DFT results

PdRhO3 (Cmmm) | r²SCAN | magnetic moment per formula unit 0.00 μB
KLiS (P4/nmm) | PBE | magnetic moment per formula unit 0.00 μB
Fe3Cl8 (C2, No. 5) | r²SCAN | magnetic moment per formula unit 6.00 μB
NaTh2As3 (Immm) | r2SCAN+rVV10 | magnetic moment per formula unit 0.00 μB
PtNiCo8 (P3m1, No. 156) | rMS-RPBEl (remark: another spin order may be lower) | magnetic moment per formula unit 15.03 μB
IrAl2O6 (P-31m, No. 162) | r²SCAN | magnetic moment per formula unit 0.00 μB
Ni5V (C2/m, No. 12) | r²SCAN (remark: the magnetic order is undecided) | magnetic moment per formula unit 1.76 μB
Al5NiFe (Amm2, No. 38) | r²SCAN | magnetic moment per formula unit 0.00 μB
Mn2O3 (R-3) | r2SCAN+rVV10 | magnetic moment per formula unit 0.00 μB
Ni3TeO6 (R3, No. 146) | optB88-vdW | magnetic moment per formula unit 2.0 μB
GeNb3S6 (R-3c, No. 167) | r2SCAN+rVV10 | magnetic moment per formula unit 0.00 μB
NbLiO3 (Cmcm, No. 63) | r2SCAN+rVV10 | magnetic moment per formula unit 0.00 μB